Calculated properties

HSE06 hybrid DFT run on RbGaH3 (Imm2) finished: computed least direct gap = 4.36 eV, computed band gap with spin-orbit coupling = 4.04 eV
r2SCAN meta-GGA run on NbSc3N4 (Cmmm, orthorhombic) finished: volume = 11.1 Å³ per atom
r2SCAN+rVV10 run on TbTlTe2 (R-3m, rhombohedral) finished: nearest neighbours (Tb–Te) = 3.09 Å, nearest neighbours (Tl–Te) = 3.43 Å
r2SCAN meta-GGA run on VCo2Si (331) (Fm-3m, cubic) finished: surface energy = 2.63 J/m²